monoclinic Al<sub>2</sub>Mg<sub>2</sub>S<sub>6</sub>Zn in C2/m, No. 12 by PBEsol (remark: doubtful) -> m<sub>e</sub>* 0.40 m_0
monoclinic Cu<sub>4</sub>SSb<sub>4</sub>Se<sub>3</sub>Te<sub>4</sub> in Pm, No. 6, -3% biaxial strain in the (001) plane by r²SCAN+D3(BJ) -> m<sub>e</sub>* 0.17 m_0
monoclinic Cr<sub>2</sub>Na<sub>2</sub>S<sub>6</sub>Sn in C2/m, No. 12 by r2SCAN -> m<sub>e</sub>* 1.90 m_0
CaMnOS in P63mc by r2SCAN -> m<sub>e</sub>* 2.40 m_0
NaCa2PuO6 in P21/c by r2SCAN -> m<sub>e</sub>* 20.00 m_0
CaY2F8 in Cm by r2SCAN -> m<sub>e</sub>* 1.10 m_0
rhombohedral In2AlGaSe6 in R3m, periodic 2/2 multilayer by rev-vdW-DF2 -> m<sub>e</sub>* 0.11 m_0
rhombohedral SeZn in R3m, No. 160 by HSE06 -> m<sub>e</sub>* 0.13 m_0; vs lab value: SeZn (F-43m): electron mass = 0.16 m_e (298 K, density-of-states)
C16H13BrO2S in P-1 by r²SCAN+rVV10 -> m<sub>e</sub>* 3.50 m_0
monoclinic BaO<sub>3</sub>Sr<sub>2</sub> in C2/c, No. 15 by PBEsol (remark: doubtful) -> m<sub>e</sub>* 0.50 m_0
monoclinic BaCsO<sub>4</sub>P in P2<sub>1</sub>/m, No. 11 by r2SCAN -> m<sub>e</sub>* 0.50 m_0
monoclinic Fr<sub>4</sub>Mg<sub>2</sub>SSe<sub>3</sub> in Cm, No. 8 by r2SCAN -> m<sub>e</sub>* 0.24 m_0
orthorhombic AlSb<sub>3</sub>Sr<sub>3</sub> in Pnma, No. 62 by r²SCAN+rVV10 -> m<sub>e</sub>* 0.36 m_0
orthorhombic CuGaLa<sub>2</sub>S<sub>5</sub> in Cmc2<sub>1</sub>, No. 36 by r2SCAN -> m<sub>e</sub>* 0.76 m_0
tetragonal Ba<sub>4</sub>P<sub>2</sub>Pd in I-42d, No. 122 by r²SCAN+rVV10 -> m<sub>e</sub>* 0.39 m_0
orthorhombic Ni<sub>3</sub>S<sub>8</sub>V<sub>2</sub> in Pbam, No. 55 by r2SCAN -> m<sub>e</sub>* 1.10 m_0
MnInTeO6 in Pc by r²SCAN+U -> m<sub>e</sub>* 2.40 m_0
trigonal FGaS in P3m1, No. 156 by vdW-DF2 -> m<sub>e</sub>* 0.27 m_0
orthorhombic Ba<sub>2</sub>OS<sub>3</sub>Ti in Immm, No. 71 by MS-PBEl (remark: doubtful) -> m<sub>e</sub>* 0.74 m_0
monoclinic I<sub>4</sub>OTaTl in C2, No. 5 by r²SCAN+rVV10 -> m<sub>e</sub>* 0.65 m_0
alpha-Dy<sub>2</sub>S<sub>3</sub> by r2SCAN -> m<sub>e</sub>* 0.46 m_0
tetragonal MgSSe<sub>4</sub>Zn<sub>4</sub> in I-4m2, No. 119 by r²SCAN+rVV10 -> m<sub>e</sub>* 0.15 m_0
triclinic K<sub>2</sub>NaO<sub>8</sub> in P-1, No. 2 by r2SCAN -> m<sub>e</sub>* 5.10 m_0
CHI3 in P63, at 3 GPa by r²SCAN+D3(BJ) -> m<sub>e</sub>* 1.50 m_0